Simulation summary

strontium orthosilicate (Sr2SiO4) (Fddd) was studied in mBEEF, where its unit cell volume equals 861.6 Å³, its number of formula units Z equals 8 and its volume per atom equals 15.39 Å³.
Within r2SCAN, Ca2HgC3N6 (C2/m) is found to have a unit cell volume (24 atoms) of 346.2 Å³.
Within GFN1-xTB (tight binding), Pb4MgTeSe4 (I4/m) is found to have a unit cell volume of 506.7 Å³, a number of formula units Z of 2 and a volume per atom of 25.33 Å³.
Zn2NCl (R3m) was studied in PET-OMat-S+D3(BJ) (machine-learned potential), where its unit cell volume (hexagonal axes, 12 atoms) equals 198.9 Å³ and its volume per atom equals 16.58 Å³.
Within PBE, hexagonal Ag2O (P-3m1) is found to have a unit cell volume of 44.65 Å³ and a number of formula units Z of 1.
hafnium dioxide (HfO2) (P4_2/nmc) was studied in r2SCAN, where its unit cell volume equals 65.61 Å³, its number of formula units Z equals 2 and its volume per atom equals 10.93 Å³.
Within r2SCAN, SrScSn (I4/mmm) is found to have a unit cell volume of 375.1 Å³ and a number of atoms in the cell of 12.
NaPb2LaSnSe5 (R3m) was studied in r2SCAN, where its unit cell volume (hexagonal axes) equals 878.1 Å³ and its number of atoms in the cell equals 30.
Within AM05, aluminum nitride (AlN) is found to have a unit cell volume (Z = 2) of 41.84 Å³ and a volume per atom of 10.46 Å³.
Ac2SbTe (P4/mmm) was studied in r2SCAN, where its unit cell volume equals 153.8 Å³ and its number of formula units Z equals 1.
Within SevenNet-0 (machine-learned potential), Hf2AuNi (Amm2) is found to have a unit cell volume (Z = 2) of 145.7 Å³.
Mg2FeVO6 (P4/mmm) was studied in PBEsol, where its unit cell volume (10 atoms) equals 100.3 Å³ and its volume per atom equals 10.03 Å³.
Within BLYP, ordered MoGe0.5Si1.5 (Amm2) is found to have a unit cell volume (12 atoms) of 178.7 Å³ and a volume per atom of 14.89 Å³.
ZrI3 (Pmmn) was studied in r2SCAN+D4, where its unit cell volume equals 636.2 Å³, its number of atoms in the cell equals 16 and its volume per atom equals 39.76 Å³.
Within r2SCAN, SrIn2 (P63/mmc) is found to have a unit cell volume (Z = 2) of 178.7 Å³.
Within r2SCAN+U, Ni3Pt3Rh4Ir2O18 (Pbam) is found to have a unit cell volume (Z = 2) of 655.2 Å³.
Within r2SCAN, K2Sr3Si8 (R-3m) is found to have a unit cell volume (hexagonal axes, Z = 3) of 1339 Å³ and a volume per atom of 34.33 Å³.
AuCd5 (P-62m) was studied in AM05, where its unit cell volume equals 117.6 Å³ and its number of formula units Z equals 1.
Within PBE+D3(BJ), Janus SnSSe (P3m1) is found to have a unit cell volume (Z = 1) of 72.10 Å³ and a volume per atom of 24.03 Å³.
Within r2SCAN, Y2RhIrSi2 (Pmc2_1) is found to have a unit cell volume of 215.4 Å³ and a number of atoms in the cell of 12.
Within PBEsol, NiAl3 (C2/m) is found to have a unit cell volume of 111.1 Å³ and a number of formula units Z of 2.
NaLa3SnSe3 (Pm-3m) was studied in r2SCAN+rVV10, where its unit cell volume equals 241.6 Å³ and its number of atoms in the cell equals 8.
HfZr2Rh3 (Immm) was studied in PET-OMAD-S (machine-learned potential), where its unit cell volume equals 210.2 Å³, its number of atoms in the cell equals 12 and its volume per atom equals 17.51 Å³.
CdZnCo2F8 (Cmmm) was studied in r2SCAN+U, where its unit cell volume equals 299.8 Å³ and its number of formula units Z equals 2.
PtCuSn2 (Pnnm) was studied in PBEsol, where its unit cell volume equals 152.8 Å³ and its number of atoms in the cell equals 8.
zinc-blende BP (F-43m) was studied in r2SCAN+rVV10, where its unit cell volume equals 93.04 Å³ and its number of atoms in the cell equals 8.
Within r2SCAN+rVV10, SrHf2CoP4 (P2_1/m) is found to have a unit cell volume (32 atoms) of 592.3 Å³ and a volume per atom of 18.51 Å³.
Within r2SCAN, ZnSiAsSb (Cc) is found to have a unit cell volume (16 atoms) of 389.0 Å³.
Within r2SCAN+rVV10, Tl2ZnBr4 (P2_1) is found to have a unit cell volume of 443.2 Å³, a number of formula units Z of 2 and a volume per atom of 31.66 Å³.
Within HSE06, SrAu2In5 (C2/m) is found to have a unit cell volume (16 atoms) of 398.6 Å³.
Within r2SCAN+rVV10, Rb2AgCuCl6 (Fm-3m) is found to have a unit cell volume of 957.6 Å³ and a number of formula units Z of 4.
KY2Ga6 (P6/mmm) was studied in PBE, where its unit cell volume (Z = 1) equals 214.9 Å³.